DFT results

Task: estimate the r2SCAN meta-GGA result for Al11InO17 (space group P63/mmc).
Answer: total spin moment per formula unit 0.00 μB

Task: estimate the HSE03 result for A-type Gd2O3 (remark: other calculations of this phase find no net moment).
Answer: total spin moment per formula unit 14.0 μB

Task: estimate the HSE06 hybrid DFT result for V2Mo2O7 (space group C2/m) (remark: another spin order may be lower).
Answer: total spin moment per formula unit 4.00 μB

Q: What does r2SCAN+U+rVV10 give for I6MnSn2 (space group P-31m)?
A: The total spin moment per formula unit is 0.00 μB.

Task: estimate the r2SCAN+rVV10 result for C14H16MnN2O6 (space group P21/c).
Answer: total spin moment per formula unit 5.00 μB

Q: What does r2SCAN meta-GGA give for V2SiS4 (space group Fd-3m)?
A: The total spin moment per formula unit is 0.00 μB.

Task: estimate the GGA-PBEsol result for CoNi3W8 (space group Pm-3m) (remark: another spin order may be lower).
Answer: total spin moment per formula unit 2.18 μB

Task: estimate the r2SCAN meta-GGA result for Al2Fe9Si (space group P-3m1) (remark: another spin order may be lower).
Answer: total spin moment per formula unit 21.65 μB

Q: What does GGA-PBEsol give for ScFe (space group Pm-3m)?
A: The total spin moment per formula unit is 0.78 μB.

Task: estimate the r2SCAN meta-GGA result for Bi2S2Se (space group R-3m).
Answer: total spin moment per formula unit 0.00 μB

Task: estimate the r2SCAN meta-GGA result for Cr2MgO4 (space group I41/amd).
Answer: total spin moment per formula unit 0.00 μB

Task: estimate the r2SCAN meta-GGA result for Co3O4 (space group Imma).
Answer: total spin moment per formula unit 0.00 μB